DFT results

1. La<sub>2</sub>ONBr (No. 12): HSE calculated least direct gap 3.34 eV, calculated band gap with spin-orbit coupling 3.07 eV
2. ZnAlSbTe (No. 31), temperature: 600, bands: hse06, carriers: holes, doping: 19: AMSET without the carriers' screening of phonons (r²SCAN's bands fitted to HSE06's, with spin-orbit coupling) Seebeck coefficient with 10¹⁹ holes per cm³ at 600 K by AMSET 352 μV/K, peak power factor with holes at 600 K by AMSET 16.4 μW/(cm K²), peak power factor with holes at 600 K by AMSET along the best axis 19.5 μW/(cm K²), ratio of the best axis's peak power factor with holes at 600 K by AMSET to the worst axis's at that doping 1.5, peak figure of merit with holes at 600 K for an assumed lattice 0.65
3. Sr<sub>4</sub>Hf<sub>3</sub>IrO<sub>12</sub> (No. 2): HSE sizes of the largest moments within atomic spheres (Ir) 0.51 μB
4. rocksalt BaO, under biaxial strain of +1.2% in the (001) plane: DFT-LDA lowest optical phonon at the zone centre (negative if imaginary) 65.51 cm⁻¹, mean electronic relative permittivity 4.293, long-wavelength refractive index (mean over directions) 2.072, birefringence (extraordinary less ordinary index) 0.013; vs observed: unstrained BaO (Fm-3m): electronic permittivity = 3.9 (square of refractive index), refractive index = 1.98 (at 589.3 nm, 293 K)
5. Rb<sub>2</sub>MgIBr<sub>3</sub> (No. 71), under an applied pressure of 1.5 GPa: M05-2X calculated smallest direct gap 7.521 eV
6. HfSbS (No. 12): r²SCAN states at Fermi level with spin-orbit coupling 0.30 per eV per atom
7. monoclinic Ca2RhSnO6 (P21/c, #14): HSE calculated band gap 1.72 eV
8. rhombohedral TlFeO2 (R3m, #160), double counting: following, bands: pbesol, kelvin: 600, wavelength: 633: PBEsol+DMFT at 600 K with no U on the anions, paramagnetic, from the conductivity under 0.5 eV (remark: as a metal, which may be false) plasma energy of the conductivity under 0.5 eV by DMFT 2.17 eV
9. amorphous Ge<sub>34</sub>Se<sub>50</sub>Te<sub>16</sub>: r²SCAN+rVV10 (remark: a learned potential made the glass) electronic dielectric constant 8.40, static dielectric constant 13.5
10. Ba<sub>2</sub>LuCmO<sub>6</sub> (No. 225): HSE calculated gap of one spin 5.47 eV
11. (110)-oriented fluorite-type PtSn<sub>2</sub> surface, top layer half a plane of PtSn<sub>2</sub>, then PtSn<sub>2</sub>: r²SCAN work function 4.42 eV
12. KLiLu<sub>2</sub>O<sub>4</sub> (No. 164): HSE energy of formation -2.87 eV/atom
13. Sr<sub>2</sub>Au<sub>3</sub>Ga<sub>5</sub> (No. 72): r²SCAN width of hyperbolic range 0.00 eV, mean interband ε2 from 800 to 2500 nm 37
14. Ca4GeN4 (P21/c), Li on Ca's site, site 4e at 0.42 0.24 0.46: DD-RSH-CAM (remark: further charges may be stable) transition level above valence band (+3/-1) 1.19 eV, transition level below conduction band (+3/-1) 1.71 eV
15. K<sub>3</sub>NaFe<sub>2</sub>O<sub>8</sub> (No. 164): r²SCAN+U volume 15.4 Å³/atom
16. amorphous Ge<sub>14</sub>Se<sub>75</sub>Te<sub>11</sub>: r²SCAN (remark: a learned potential made the glass) static dielectric constant 10.545
17. TmRu<sub>2</sub>Si<sub>2</sub> (No. 139): r²SCAN (remark: metallic, and in good metals electrons carry most of the heat) bulk over shear modulus 1.99, longitudinal sound speed 5.68 km/s, transverse sound speed 3.12 km/s, mean sound speed 3.48 km/s, Debye temperature 409 K, minimum lattice thermal conductivity 1.0 W/(m K)
18. Sr2CaRhO6 (P21/c), at 600 K: r²SCAN frequency below which heat is carried in 100 nm grains (50%) 60 cm-1, frequency below which heat is carried in 100 nm grains (90%) 284 cm-1
19. C<sub>22</sub>H<sub>13</sub>ClN<sub>2</sub> (No. 2): r²SCAN+rVV10 field gradient Vzz (Cl) 34.4 ×10²¹ V/m², field gradient's asymmetry (Cl) 0.14, quadrupole coupling size (Cl) 67.9 MHz, highest NQR line (Cl) 34.0 MHz
20. TiMnRuSn (No. 216): GGA-PBEsol (remark: without LO-TO splitting) top optical phonon 241 cm-1
21. Cs<sub>2</sub>K<sub>4</sub>Mg<sub>2</sub>O<sub>5</sub> (No. 12): r²SCAN electron mass (at 2° from [10−1]) 0.39 m_e, electron mass (at 2° from [101]) 0.45 m_e, electron mass (along b) 0.51 m_e
22. Gd<sub>5</sub>Ru<sub>2</sub>O<sub>12</sub> (No. 12): r²SCAN mean linear thermal expansion at 300 K 6.5 ppm/K, mean linear thermal expansion from 300 to 1000 K 7.6 ppm/K, fully quasi harmonic thermal expansion at 300 K 6.7 ppm/K, mean Gruneisen parameter at 300 K 1.28, thermal pressure at 300 K 3.1 MPa/K, zero point swelling 0.58 % of volume
23. VCo<sub>2</sub>Ni<sub>8</sub> (No. 12): r²SCAN energy of formation -0.05 eV/atom
24. LiYNiSn (No. 216): GGA-PBEsol shear modulus (Hill average) 61.72 GPa, Young's modulus (Hill average) 150.7 GPa, elastic constant C11 162.5 GPa, elastic constant C12 53.62 GPa, elastic constant C44 67.11 GPa